| compound | space group | system | functional | remark | result |
|---|---|---|---|---|---|
| zinc-blende GaP | F-43m | S on P's site next to a vacancy of Ga | HSE06 | v_Ga can rearrange into a lower defect | binding energy (positive if they attract) (S_P(+1) + v_Ga(-1) → S_P–v_Ga(0)) 1.21 eV; binding energy (positive if they attract) (S_P(+1) + v_Ga(-2) → S_P–v_Ga(-1)) 1.43 eV; binding energy (positive if they attract) (S_P(+1) + v_Ga(-3) → S_P–v_Ga(-2)) 1.73 eV |
| zinc-blende ZnS | - | substitutional Al impurity at the Zn site adjacent to a substitutional Al impurity at the Zn site | HSE06 | - | binding energy (positive if they attract) (Fermi level at the valence band's top) -0.48 eV; binding energy (positive if they attract) (Fermi level at mid-gap) -0.48 eV; binding energy (positive if they attract) (Fermi level at the conduction band's bottom) 0.24 eV; binding energy (positive if they attract) (between neutral defects) 0.24 eV |
| h-BN | - | substitutional Mg impurity at the B site adjacent to a substitutional C impurity at the B site | r2SCAN | - | binding energy (positive if they attract) (C_B(+1) + Mg_B(0) → C_B–Mg_B(+1)) 0.99 eV; binding energy (positive if they attract) (C_B(+1) + Mg_B(-1) → C_B–Mg_B(0)) 1.78 eV |
| 2H-WSe2 | No. 194 | substitutional P impurity at the Se site adjacent to a substitutional N impurity at the Se site | HSE06 | - | binding energy (positive if they attract) (Fermi level at the valence band's top) 0.22 eV; binding energy (positive if they attract) (between neutral defects) 0.22 eV |